First-principles data

Formula, Space group, Case, Method, Result
palladium iodate (Pd(IO₃)₂), Pbca, geometry optimized at the r²SCAN+rVV10 level, G₀W₀@r2SCAN, calculated min. direct gap 2.91 eV
Sr₅Np₅O₁₈, P-1, -, r2SCAN+U, calculated min. direct gap 1.73 eV; calculated band gap including spin-orbit coupling 1.42 eV